DFT results

tetragonal AgDyTe2 (P-421m, #113) | r²SCAN+rVV10 | tellurium 5p band centre (filled states only, valence band top at zero): -2.60 eV
trigonal HgYRbI6 (P312, #149) | r²SCAN+rVV10 | iodine 5p band centre (filled states only, valence band top at zero): -1.23 eV
tetragonal Sn2RbBr5 (I4/mcm, #140) | r²SCAN+rVV10 | bromine 4p band centre (filled states only, valence band top at zero): -1.88 eV
orthorhombic InBa3P3 (Cmce, #64) | r²SCAN+rVV10 | phosphorus 3p band centre (filled states only, valence band top at zero): -1.17 eV
monoclinic Mn2AcI8 (C2/m, #12) | r²SCAN+U+rVV10 | iodine 5p band centre (filled states only, valence band top at zero): -1.42 eV
orthorhombic WPdRb2S4 (Fddd, #70) | r²SCAN+rVV10 | sulfur 3p band centre (filled states only, valence band top at zero): -3.44 eV
monoclinic Dy4Te3S4 (C2/m, #12) | r²SCAN+rVV10 | sulfur 3p band centre (filled states only, valence band top at zero): -2.33 eV
TlVSbI6 (P312) | r²SCAN+U+rVV10 | antimony 5s band centre (filled states only, valence band top at zero): -8.45 eV | 5p-projected electron count per Sb site in the occupied bands: 2.4 | 5p-projected electron count per I site in the occupied bands: 5.3 | iodine 5p band centre (filled states only, valence band top at zero): -2.14 eV
orthorhombic PuCdBa2S5 (Cmc21, #36) | r²SCAN+rVV10 | plutonium 5f band centre (filled states only, valence band top at zero): -1.24 eV | 3p-projected electron count per S site in the occupied bands: 5.0 | sulfur 3p band centre (filled states only, valence band top at zero): -1.70 eV
monoclinic HgLaCsI6 (C2, #5) | r²SCAN+rVV10 | mercury 5d band centre (filled states only, valence band top at zero): -6.00 eV | 5p-projected electron count per I site in the occupied bands: 5.4 | iodine 5p band centre (filled states only, valence band top at zero): -1.10 eV
Pt5In2S6 (P21/c) | r2SCAN meta-GGA | sulfur 3p band centre (filled states only, valence band top at zero): -4.80 eV
NpI2Cl3 (Imm2) | r²SCAN+rVV10 | chlorine 3p band centre (filled states only, valence band top at zero): -2.79 eV